First-principles data

* MnSiN2 (Pna21): r2SCAN meta-GGA mean atoms-in-molecules (AIM) basin volume for Mn 10.9 Å^3, mean atoms-in-molecules (AIM) basin volume for Si 3.2 Å^3, mean atoms-in-molecules (AIM) basin volume for N 14.3 Å^3
* Co4PdNi (P-6m2): HSEsol mean density of states in a window of roughly ±0.2 eV centred on E_F 0.288 states/eV per atom, electron spin polarization in an energy window around E_F -19.88 %, max. atomic spin moment m_s 2.206 μB
* TiAuZn2 (Fm-3m): HSE06 hybrid DFT mean density of states in a window of roughly ±0.2 eV centred on E_F 0.552 states/eV per atom, mean carrier speed at the Fermi energy 3.863 10⁵ m/s, shear modulus (VRH average) 33.33 GPa, Hill-averaged Young's modulus 92.06 GPa, C11 146.1 GPa, C12 120.5 GPa
* Mo2Sb3 (100) surface (C2/m), 17.8 Å film: HSE06 hybrid DFT calculated bandgap 0.0 eV
* PtMnSe4 (P-1): MS0 max. atomic spin moment m_s 3.226 μB
* Ir2NpSi2 (P4/nmm): r2SCAN meta-GGA ⟨q_Bader⟩(Np) 1.63 e, ⟨q_Bader⟩(Ir) -1.83 e, ⟨q_Bader⟩(Si) 1.02 e
* a-Si3N4, interstitial Cu atom (Cu_i), mean over sites: HSE06 hybrid DFT (remark: this method failed its lab check in oxides; a learned potential made the glass) effective U for charge state 0 -0.26 eV
* In7Pd22V3 (Cmmm), interstitial C atom (C_i): r2SCAN meta-GGA binding energy of an extra carbon atom to the host lattice 1.01 eV, ΔV on adding one C atom 5.1 Å^3, net cell magnetic moment change ΔM for one added C atom 2.32 μB